Formula  Space group  Case  Theory  Input longitudinal modulus for the AMSET calculation [GPa]
RbK2Ag3As2  R-3m  temperature: 600, bands: hse06, carriers: holes, doping: 19  strained cells' stresses (r²SCAN+rVV10)  48